Zn7Ga3 [P-1] by DFT (r2SCAN) => interband imaginary permittivity ε″ at 0.5 eV 84, interband imaginary permittivity ε″ at 0.75 eV 75, interband imaginary permittivity ε″ at 1 eV 60, interband imaginary permittivity ε″ at 1.25 eV 49, interband imaginary permittivity ε″ at 1.5 eV 39, interband imaginary permittivity ε″ at 2 eV 35